Calculated properties

compound, space group, theory, remark, result
Nb3I8, P3m1, r²SCAN+D4, -, largest atomic magnetic moment 0.20 μ_B; saturation magnetization 0.00 T; energetic preference for ferromagnetism over the lowest-lying alternative ordering -3 meV per magnetic atom
Ge2V2O7, C2/c, r²SCAN+U, -, largest atomic magnetic moment 1.45 μ_B; saturation magnetization 0.00 T; energetic preference for ferromagnetism over the lowest-lying alternative ordering -3 meV per magnetic atom
SrCo4As12, Im-3, r2SCAN meta-GGA, -, largest atomic magnetic moment 0.54 μ_B; saturation magnetization 0.08 T; Fermi-level spin polarization magnitude 100 %; energetic preference for ferromagnetism over the lowest-lying alternative ordering 24 meV per magnetic atom
Tb10In3Sb3, P-62m, r²SCAN+rVV10, 4f moments left out; the magnetic order is undecided, largest atomic magnetic moment 0.08 μ_B; saturation magnetization 0.02 T; Fermi-level spin polarization magnitude 24 %; energetic preference for ferromagnetism over the lowest-lying alternative ordering 1 meV per magnetic atom